Simulation summary

CoEuOS (space group P63mc, no. 186) / r2SCAN / convex hull distance ΔE_hull 0.0 meV atom⁻¹ / cohesive energy 5.10 eV per atom / density of states at the Fermi level 0.37 per eV per atom / bare electronic specific heat coefficient γ 3.48 mJ/(mol K²) / ρ_calc 6.24 g/cm3
Y3Pt3Ga8 (space group C2/m) / r2SCAN / convex hull distance ΔE_hull 28 meV atom⁻¹ / cohesive energy 4.59 eV per atom / density of states at the Fermi level 0.30 per eV per atom / bare electronic specific heat coefficient γ 9.9 mJ/(mol K²) / ρ_calc 9.27 g/cm3 / DFT+SOC formation energy -0.855 eV per atom
Pd3Ni2Fe2 (space group C2/m, no. 12) / r2SCAN / convex hull distance ΔE_hull 74 meV atom⁻¹ / cohesive energy 4.49 eV per atom / density of states at the Fermi level 0.75 per eV per atom / bare electronic specific heat coefficient γ 12.32 mJ/(mol K²) / ρ_calc 9.96 g/cm3
V3Cr2Ga3 (space group Imm2) / r2SCAN / convex hull distance ΔE_hull 84 meV atom⁻¹ / cohesive energy 3.83 eV per atom / density of states at the Fermi level 0.43 per eV per atom / bare electronic specific heat coefficient γ 8.08 mJ/(mol K²) / ρ_calc 6.84 g/cm3
RuNiSrAs2 (space group I-4m2, no. 119) / r2SCAN / convex hull distance ΔE_hull 47 meV atom⁻¹ / cohesive energy 4.40 eV per atom / density of states at the Fermi level 0.64 per eV per atom / bare electronic specific heat coefficient γ 7.50 mJ/(mol K²) / ρ_calc 6.85 g/cm3
MoTa5 (space group C2/m, no. 12) / r2SCAN / convex hull distance ΔE_hull 16 meV atom⁻¹ / cohesive energy 7.64 eV per atom / density of states at the Fermi level 1.05 per eV per atom / bare electronic specific heat coefficient γ 14.88 mJ/(mol K²) / ρ_calc 15.74 g/cm3 / DFT+SOC formation energy -0.074 eV per atom
FeNiPtCu (space group I-4m2) / r2SCAN / convex hull distance ΔE_hull 9 meV atom⁻¹ / cohesive energy 4.93 eV per atom / density of states at the Fermi level 0.43 per eV per atom / bare electronic specific heat coefficient γ 4.08 mJ/(mol K²) / ρ_calc 12.45 g/cm3 / DFT+SOC formation energy -0.199 eV per atom
Ba2AgZn4Al3 (space group P-4m2) / r2SCAN / convex hull distance ΔE_hull 59 meV atom⁻¹ / cohesive energy 2.59 eV per atom / density of states at the Fermi level 0.40 per eV per atom / bare electronic specific heat coefficient γ 9.5 mJ/(mol K²) / ρ_calc 5.29 g/cm3